DFT results

With HISS, we obtain for Al2In2N2PAs (Pmm2) a unit cell volume (8 atoms) of 139.1 Å³. With PBEsol, we obtain for InAl3AsPSb2 (I212121) a cell volume V (32 atoms) of 850.7 Å³ and a volume per atom of 26.59 Å³. With PET-OMat-S (machine-learned potential), we obtain for CoPtCuAl5 (P4mm) a unit cell volume of 112.4 Å³, a number of atoms in the cell of 8 and a volume per atom of 14.05 Å³. Calculations on Br6CeCs2 (P-3m1) with SG4 yield a unit-cell volume (9 atoms) of 341.4 Å³. With LDA, we obtain for Cu2NiZn3 (P4/mmm) a conventional cell volume (Z = 1) of 68.78 Å³ and a volume per atom of 11.46 Å³. Calculations on ClPZr (P63mc) with PBE yield a unit cell volume (6 atoms) of 168.5 Å³. With rev-vdW-DF2, we obtain for Ge2SbScTe5 (P3m1) a cell volume of 262.5 Å³, a number of atoms in the cell of 9 and a volume per atom of 29.16 Å³. Calculations on Al2CuRu (P4/mmm) with PBEsol yield a volume of the unit cell (Z = 1) of 52.27 Å³ and a volume per atom of 13.07 Å³. With HSE06, we obtain for La6Se8Y (Fm-3m) a conventional cell volume (Z = 4) of 1770 Å³. With SevenNet-l3i5 (machine-learned potential), we obtain for Sc2Zr2Ag (I4/mmm) a volume of the conventional unit cell of 223.8 Å³, a number of atoms in the cell of 10 and a volume per atom of 22.38 Å³. With SOGGA, we obtain for Au3BaSr (Amm2) a cell volume of 549.3 Å³, a number of formula units Z of 4 and a volume per atom of 27.46 Å³. With PET-MAD-S 1.6 (machine-learned potential), we obtain for BeHg4Te5 (Cm) a cell volume (Z = 2) of 650.4 Å³. Calculations on CaCl6Cs2Sr (Fm-3m) with PET-MAD-S 1.6 (machine-learned potential) yield a unit cell volume of 1355 Å³ and a number of formula units Z of 4. Calculations on BiCu6Zn (Pmm2) with PET-OMat-S (machine-learned potential) (remark: doubtful: it relaxed to a cell whose proportions differ from the given one's by over 8%) yield a cell volume V of 114.9 Å³ and a number of formula units Z of 1. Calculations on FePd12Pt3 (P4/mmm) with PBEsol yield a cell volume V (Z = 1) of 231.5 Å³. With PET-MAD-S 1.6+D3(BJ) (machine-learned potential), we obtain for Hf2O6Sn (P-3m1) a volume of the unit cell of 96.47 Å³ and a number of formula units Z of 1. With PBE, we obtain for AgLaO6Ti2 (P4/mmm) a unit cell volume (Z = 1) of 119.7 Å³. With mBEEF, we obtain for Ge2HfMo2Zr (I4mm) a volume of the conventional unit cell of 206.2 Å³ and a number of formula units Z of 2. With r2SCAN, we obtain for LiAgGa2S4 (I-4) a unit-cell volume (16 atoms) of 332.6 Å³ and a volume per atom of 20.79 Å³. Calculations on BrSbSe (Pnma) with PBE+D3(BJ) yield a unit cell volume (Z = 4) of 338.0 Å³. With r2SCAN, we obtain for Dy2Ga5Pd3 (Ibam) a unit cell volume (40 atoms) of 724.4 Å³. Calculations on LaTiAg6 (Pm) with r2SCAN yield a conventional cell volume (Z = 10) of 1588 Å³. With r2SCAN+SOC, we obtain for CInNbTi (P-3m1) a cell volume V (Z = 2) of 123.2 Å³. With r2SCAN, we obtain for MnCoIr2 (P4/mmm) a conventional cell volume (Z = 1) of 53.20 Å³.